Simulation summary

Calculations on LiRaI3 (Cmcm, no. 63) (temperature: 300) with self-consistent phonons (a learned potential corrected by PBEsol, on DFT's structure as the potential relaxed it when warm) yield a SCPH phonon free energy at 300 K using a machine-learned potential corrected to PBEsol of -80.8 meV/atom and a lattice vibrational contribution to the entropy at 300 K within SCPH on a PBEsol-corrected potential of 255.0 J/(mol K).